DFT results

FrCr(SeO4)2 (R-3) was studied in r2SCAN+U, where its volume of the conventional unit cell (hexagonal axes) equals 603.7 Å³, its number of formula units Z equals 3 and its volume per atom equals 16.77 Å³.

Rh4Ir5 (I4/mmm) was studied in DFT-r2SCAN, where its volume of the conventional unit cell equals 251.5 Å³, its number of atoms in the cell equals 18 and its volume per atom equals 13.97 Å³.

YPd2Bi (Fm-3m) was studied in DFT-r2SCAN, where its volume of the conventional unit cell equals 327.5 Å³ and its number of atoms in the cell equals 16.

Within DFT-PBEsol, HfS2 (No. 29) is found to have a volume of the conventional unit cell of 228.5 Å³, a number of atoms in the cell of 12 and a volume per atom of 19.04 Å³.

VTa3CN3 (P3m1) was studied in DFT (LDA), where its volume of the conventional unit cell equals 81.05 Å³, its number of atoms in the cell equals 8 and its volume per atom equals 10.13 Å³.

Within SevenNet-0 (machine-learned potential), ZrSi3O8 (No. 115) is found to have a volume of the conventional unit cell of 244.7 Å³ and a number of atoms in the cell of 12.

CsNaMg2Sb2 (P-3m1) was studied in vdW-DF3-opt2, where its volume of the conventional unit cell equals 190.7 Å³ and its number of formula units Z equals 1.

HgGaAl4Se8 (No. 216) was studied in DFT-PBE, where its volume of the conventional unit cell (56 atoms) equals 1326 Å³.

Sr2InAs2 (No. 36) was studied in DFT-PBEsol, where its volume of the conventional unit cell (Z = 4) equals 595.6 Å³.

Within DFT-r2SCAN, Sr2Pd2Al (Immm) is found to have a volume of the conventional unit cell (Z = 2) of 246.8 Å³ and a volume per atom of 24.68 Å³.

WRh2Co (No. 40) was studied in DFT-r2SCAN (remark: doubtful), where its volume of the conventional unit cell (16 atoms) equals 213.6 Å³.

Within DFT-PBEsol, CsCaCl3 (No. 127) is found to have a volume of the conventional unit cell of 306.0 Å³ and a number of atoms in the cell of 10.

Cu2ZnTiS2Se2 (Fmm2) was studied in DFT-PBEsol, where its volume of the conventional unit cell equals 633.1 Å³ and its number of atoms in the cell equals 32.

W15CrRh48 (No. 42) was studied in DFT-r2SCAN, where its volume of the conventional unit cell (Z = 4) equals 3589 Å³ and its volume per atom equals 14.02 Å³.

LaScGa2O6 (No. 121) was studied in DFT-PBEsol, where its volume of the conventional unit cell (Z = 2) equals 217.8 Å³.

Within PET-MAD-S 1.6+D3(BJ) (machine-learned potential), ZrCl4 (No. 13) is found to have a volume of the conventional unit cell of 273.7 Å³, a number of formula units Z of 2 and a volume per atom of 27.37 Å³.

Within PET-OMat-S (machine-learned potential), ordered In0.25Ga0.5Al0.25P (No. 82) is found to have a volume of the conventional unit cell (16 atoms) of 354.1 Å³.

Within DFT-PBEsol, Pt5Rh (No. 123) is found to have a volume of the conventional unit cell of 88.66 Å³, a number of atoms in the cell of 6 and a volume per atom of 14.78 Å³.

Within r2SCAN+rVV10, AgMo6Te6 (No. 12) is found to have a volume of the conventional unit cell of 652.1 Å³ and a number of atoms in the cell of 26.

Cu2F5 (C2/c) was studied in DFT-r2SCAN, where its volume of the conventional unit cell equals 310.2 Å³ and its number of atoms in the cell equals 28.

Within r2SCAN+rVV10, AgAlGeSe4 (I-4) is found to have a volume of the conventional unit cell of 356.2 Å³, a number of formula units Z of 2 and a volume per atom of 25.44 Å³.

Within HSE12, kotulskite (PdTe) (P63/mmc) is found to have a volume of the conventional unit cell of 84.97 Å³ and a number of atoms in the cell of 4.

Within r2SCAN+U, GdMo2SbO9 (No. 15) is found to have a volume of the conventional unit cell (104 atoms) of 1659 Å³ and a volume per atom of 15.95 Å³.

Ta2V2CN3 (No. 12) was studied in DFT-PBE, where its volume of the conventional unit cell equals 156.5 Å³, its number of atoms in the cell equals 16 and its volume per atom equals 9.779 Å³.

Within DFT-r2SCAN, Ni2Cu2Zn3 (No. 139) is found to have a volume of the conventional unit cell (14 atoms) of 165.3 Å³ and a volume per atom of 11.81 Å³.

SbSeI (No. 62) was studied in AM05 (remark: it relaxed far from the starting structure), where its volume of the conventional unit cell (Z = 4) equals 417.2 Å³ and its volume per atom equals 34.77 Å³.

YNbAl (No. 129) was studied in DFT-r2SCAN, where its volume of the conventional unit cell (6 atoms) equals 136.5 Å³.

Within PET-MAD-S 1.6 (machine-learned potential), Al2NbVO8 (No. 51) is found to have a volume of the conventional unit cell of 277.1 Å³ and a number of formula units Z of 2.

TaZn (No. 129) was studied in DFT-r2SCAN, where its volume of the conventional unit cell (Z = 2) equals 66.33 Å³.

In2GaPAs2 (No. 156) was studied in PET-OMAD-S (machine-learned potential), where its volume of the conventional unit cell equals 153.0 Å³ and its number of formula units Z equals 1.

Within DFT-r2SCAN, Bi6NbO12 (No. 148) is found to have a volume of the conventional unit cell (hexagonal axes) of 873.2 Å³, a number of atoms in the cell of 57 and a volume per atom of 15.32 Å³.

AuTh2N2 (No. 139) was studied in DFT-r2SCAN, where its volume of the conventional unit cell equals 208.6 Å³ and its number of formula units Z equals 2.